r²SCAN gives CaMn4S8 [R-3m] an electric field gradient (EFG) Vzz at calcium nuclei of 0.71 ×10²¹ V/m², a Ca quadrupolar asymmetry parameter ηQ of 0.00, a magnitude of the Ca quadrupole coupling constant of 0.702 MHz and a Ca NQR frequency ν_NQR (highest line) of 0.150 MHz.

r²SCAN gives HfNiBC [P4/nmm] a V/N of 10.4 Å³/atom.

r²SCAN gives La5YP2As4 [C2/m] a mean La–neighbor distance (6 nearest neighbors) of 3.060 Å and a mean Y–neighbor distance (6 nearest neighbors) of 2.987 Å.

r²SCAN predicts that Sr2Cu3ZnGe4 [P-4m2] has a V/N of 18.7 Å³/atom.

r²SCAN+rVV10 gives the hexagonal Nb3Se4(10-10)/cubic CaTe(100) interface a shortest nearest-neighbor distance across the interface of 2.86 Å and a potential step due to the interface dipole of 0.24 eV.

r²SCAN gives Sc3Fe7Al2 [R-3m] a ρλ along the worst axis of 21.1 ×10⁻¹⁶ Ω m² and a spin polarization of the current of 55 %.

r²SCAN + spin-orbit coupling predicts that electron transport in La3Ga3Al2SnO14 [P321] has a thermoelectric power (TEP) at 900 K with doping of 1e+18 per cubic centimetre of -538 μV/K, a thermoelectric power (TEP) at 900 K with doping of 1e+19 per cubic centimetre of -341 μV/K and a thermoelectric power (TEP) at 900 K with doping of 1e+20 per cubic centimetre of -158 μV/K.

r²SCAN+rVV10 with HSE06 band edges gives a PdTe2 contact to 1L-WSi2N4 (remark: this method failed a lab check: a barrier's change between two contacts, against spectra) an n-type Schottky barrier height of 1.72 eV and a p-type Schottky barrier height of 0.972 eV.

r²SCAN+rVV10 predicts that Ag2AuIrCl8 [P-1] has a total magnetic moment per atom of 0.00 μB/atom.

r²SCAN gives CaCo2In9 [P6/mmm] a total magnetic moment per atom of 0.00 μB/atom.

r²SCAN predicts that Co4Pd3 [I4/mmm] has a bulk modulus B0 of 193 GPa.

r²SCAN+rVV10 predicts that CaIn2As [Amm2] has a ρλ along the worst axis of 30.1 ×10⁻¹⁶ Ω m².

r²SCAN predicts that NpMn2Ge2 [I4/mmm] has a theoretical band gap of 0.00 eV.

r²SCAN+U predicts that MnCr2MoO8 [Cmmm] has a stiffness matrix element C11 of 507 GPa, a stiffness matrix element C12 of 23.1 GPa, a stiffness matrix element C13 of 156 GPa, a stiffness matrix element C22 of 439 GPa, a stiffness matrix element C23 of 165 GPa and a stiffness matrix element C33 of 474 GPa.

r²SCAN+rVV10 gives a-(HfO2)0.51(SiO2)0.33(MgO)0.16 (remark: a learned potential made the glass) a mass density of 6.318 g/cm3, a Young's modulus of 113.280 GPa, an average cation coordination of 5.288, a mean bond length ⟨d⟩ of 1.979 Å and a formation energy per atom of -3.362 eV per atom.

r²SCAN gives the (001) Cu4Ga3AlSe8 surface [P1] (outermost layer Cu, subsurface Se, Cu, Se, Ga, Se, Ga, Se, Cu, Se, Cu, Se and Al and, on the other side, outermost layer Se, subsurface Ga, Se and Al) an average surface energy of 0.46 J m-2 and a directionally averaged mean tensile surface stress f of 0.1 N/m.

r²SCAN gives NbPd6Zn [P4/mmm] a reflectance at a wavelength of 450 nm of 64 %, a reflectance at a wavelength of 550 nm of 64 %, a reflectance at a wavelength of 633 nm of 61 % and a reflectance at a wavelength of 650 nm of 60 %.

r²SCAN predicts that YVMnSi2 [I-4m2] has a shortest Si–Si bond length of 2.39 Å, a nearest-neighbour Mn–Si distance of 2.48 Å, a nearest-neighbour V–Si distance of 2.48 Å and a nearest-neighbour Y–Si distance of 3.04 Å.

r²SCAN with HSE06 band edges gives YGa6 in contact with InAlAs2(001) (remark: this method failed its lab check) an n-type Schottky barrier height of 0.11 eV and a p-type Schottky barrier height of 1.25 eV.

r²SCAN predicts that Sr3Pd3Al2 [Pnma] has an electric field gradient (EFG) Vzz at aluminum nuclei of -1.62 ×10²¹ V/m², an Al quadrupolar asymmetry parameter ηQ of 0.81, a magnitude of the Al quadrupole coupling constant of 5.75 MHz and an Al NQR frequency ν_NQR (highest line) of 1.57 MHz.

r²SCAN predicts that Ba2Ga3Sn [Fmmm] has a C_abs/V of a small sphere in water (400–700 nm) of 13 μm²/μm³ and a C_abs/V of a small sphere in water (700–1350 nm) of 4.1 μm²/μm³.

r²SCAN+rVV10 gives Sr2BiGaSe5 [Cmc2_1] (at a temperature of 300 K) a κ_lat (a axis) of 2.3 W/m·K, a lattice thermal conductivity along the b axis of 0.76 W/m·K and a phonon thermal conductivity parallel to c of 0.95 W/m·K.

HSE predicts that Ti4V2N3S3 [C2/c] has a theoretical band gap of 0.00 eV.

r²SCAN with HSE06 band edges predicts that a Sn_Mg center in MgSn2O5 [Cmcm] (at the chemical potential limit most favorable to the defect) (remark: further charges may be stable) has a formation energy at the VBM for charge state +2 of -5.12 eV.